Computed values

In the lab, CdO (Fm-3m) shows an optical gap of 2.2 eV. monteponite (CdO) was studied in DFT-PBEsol, where its calculated band gap E_g equals 0.00 eV. Within r²SCAN+U, NiS3O9 in Cc is found to have a calculated band gap E_g of 2.32 eV. A (110)-oriented film of Mo2Ti (t ≈ 11 Å, outermost Ti atoms replaced with Ta) was studied in DFT-HSE06, where its calculated band gap E_g equals 0.00 eV. rhombohedral Co2Ti3Zn3 in R-3m was studied in DFT-r2SCAN, where its calculated band gap E_g equals 0.00 eV. ScGaCO in R-3m was studied in DFT-HSE06, where its calculated band gap E_g equals 1.39 eV. HfMo2N2 in Immm was studied in HISS+SOC, where its calculated band gap E_g equals 0.00 eV. monoclinic B3NiPt2 in C2/m was studied in DFT-PBEsol, where its calculated band gap E_g equals 0.00 eV. Within DFT-HSE06, Cs2GdScSe4 in P-3m1 is found to have a calculated band gap E_g of 2.44 eV. orthorhombic Al2MgPdPt2Zr3 in Amm2 was studied in r²SCAN+SOC, where its calculated band gap E_g equals 0.00 eV. Experimentally, PdS (P42/m) has a band gap of 1.6 eV (approximate, n-type). tetragonal PdS was studied in an optimally tuned hybrid with spin-orbit coupling, where its calculated band gap E_g equals 0.61 eV. orthorhombic FeO3Si in Pbca was studied in PBE+U, where its calculated band gap E_g equals 2.74 eV. tetragonal AsCaCr4LiMg4O24Si5 in I-4c2 was studied in r²SCAN+U, where its calculated band gap E_g equals 3.55 eV. Within DFT-HSE06, Ag2Ga2TeS3 in C2 is found to have a calculated band gap E_g of 1.95 eV. tetragonal BiO2Sm2 in I4/mmm was studied in DFT-HSE06, where its calculated band gap E_g equals 0.00 eV. Within MGGAC, monoclinic F4Si in C2/c (using the GeF4 cell parameters) is found to have a calculated band gap E_g of 9.47 eV. hexagonal CHCl3 in P6_3 (3 GPa) was studied in DFT (LDA), where its calculated band gap E_g equals 4.59 eV.